DFT results

Calculations on hexagonal NbB$_{2}$ (0001) on a hexagonal TaB$_{2}$ (0001) substrate, fit 3 with r2SCAN+rVV10 yield a work of interfacial separation of 6.52 J/m^2, a minimum distance across the interface d$_{min}$ of 2.41 Å and a contact potential difference Φ(NbB$_{2}$) − Φ(TaB$_{2}$) of 1.53 eV.